Sr$_{2}$Cu$_{2}$SnSe$_{5}$ (C2/m) by PET-OMat-S (machine-learned potential) => volume of the conventional unit cell 484.6 Å³, number of atoms in the cell 20